DFT results

Formula & Symmetry & Method & Result \\
\hline
SnSi$_{5}$C$_{6}$ & P3m1 & DFT (r2SCAN) & cell volume V (Z = 1) 134.7 Å³; volume per atom 11.23 Å³ \\
intermetallic UPt$_{2}$ & Cmcm & DFT (PBE) & cell volume V (Z = 4) 233.9 Å³ \\
ZrLiON & Pmmn & r2SCAN+rVV10 & cell volume V (8 atoms) 86.64 Å³; volume per atom 10.83 Å³ \\
TiInN2 & P4/mmm & DFT (LDA) & cell volume V 43.17 Å³; number of formula units Z 1 \\
nickel palladium oxide NiPd$_{2}$O$_{3}$ & Cccm & r2SCAN+U & cell volume V 287.3 Å³; number of formula units Z 4; volume per atom 11.97 Å³ \\
Ga2AlSb3 & Imm2 & DFT (PBE) & cell volume V (Z = 2) 361.0 Å³ \\
intermetallic TaWNb & Amm2 & DFT (PBEsol) & cell volume V (Z = 4) 201.8 Å³ \\
indium gallium antimonide In$_{4}$GaSb$_{5}$ & R-3m & DFT (PBEsol) & cell volume V (hexagonal axes) 797.7 Å³; number of formula units Z 3 \\
neodymium cobalt germanide NdCoGe$_{2}$ & Cmcm & DFT (PBEsol) & cell volume V (Z = 4) 285.2 Å³ \\
Cs5CuBi2 & R-3m & PBEsol+D3(BJ) & cell volume V (hexagonal axes, Z = 3) 971.6 Å³ \\
V$_{4}$CrMg$_{2}$Cu$_{2}$NaO$_{16}$ & C2/m & DFT (r2SCAN) & cell volume V (Z = 2) 576.2 Å³ \\
silver zinc indium antimonide Ag$_{7}$Zn$_{2}$InSb$_{2}$ & Cmmm & DFT (r2SCAN) & cell volume V 460.6 Å³; number of atoms in the cell 24 \\
sodium calcium phosphide NaCaP & F-43m & DFT (PBE) & cell volume V 311.6 Å³; number of formula units Z 4 \\
Sc3GeC & Pm-3m & DFT (r2SCAN) & cell volume V (Z = 1) 87.15 Å³; volume per atom 17.43 Å³ \\
hcp Ni & P63/mmc & DFT (PBE) & cell volume V 21.85 Å³; number of atoms in the cell 2 \\
β-molybdenum disilicide & - & AM05 & cell volume V 118.2 Å³; number of atoms in the cell 9 \\